DFT results

1. Cs₂SrCaSb₂ (P-4m2, No. 115): r²SCAN+rVV10 energy above the convex hull 10 meV atom⁻¹, cohesive energy of the solid 2.89 eV atom⁻¹, density 3.93 g/cm3, formation energy per atom including spin-orbit coupling -1.008 eV atom⁻¹
2. InGa2As3 (Cc), As on Ga's site, site 4a at 0.0 0.42 -0.0: r²SCAN+rVV10 with HSE06 band edges E(2+/+) - E_VBM 0.42 eV, E_CBM - E(2+/+) 0.59 eV, E(+/0) - E_VBM 0.80 eV, donor ionization energy (+/0) 0.21 eV
3. Sc₄GeC₂As (P-6m2, No. 187): DFT (r2SCAN) interband part of Im ε(ω) at a photon energy of 0.5 eV 2.2, interband part of Im ε(ω) at a photon energy of 0.75 eV 2.6, interband part of Im ε(ω) at a photon energy of 1 eV 3.9, interband part of Im ε(ω) at a photon energy of 1.25 eV 10, interband part of Im ε(ω) at a photon energy of 1.5 eV 18, interband part of Im ε(ω) at a photon energy of 2 eV 17
4. Co₂Pt (C2/m, No. 12): DFT (r2SCAN) density of states at the Fermi level 0.81 per eV per atom